Computed values

formula; space group; functional; result
CsNa₂Fe₃(P₂O₇)₂Cl; #15; r²SCAN+U; unit cell volume (100 atoms) 1323 Å³
α-quartz GeO2; P3221; MACE-MPA-0+D3(BJ) (machine-learned potential); "unit cell volume 123.9 Å³; number of atoms in the cell 9; volume per atom 13.77 Å³"
NaZnP (sodium zinc phosphide); #187; r2SCAN; "unit cell volume 61.48 Å³; number of atoms in the cell 3"
sodalite-type zinc(II) oxide; -; r2SCAN; "unit cell volume 173.8 Å³; number of atoms in the cell 12"
Heusler NbCo₂Sn; -; HISS; unit cell volume (Z = 4) 234.4 Å³
AgAu; Pmma; EAM (force field); "unit cell volume 67.42 Å³; number of formula units Z 2; volume per atom 16.85 Å³"
ZrV2Ga4; I4/mmm; r2SCAN; unit cell volume (14 atoms) 213.4 Å³
VNi₂ intermetallic; #63; r²SCAN+rVV10; unit cell volume (12 atoms) 133.3 Å³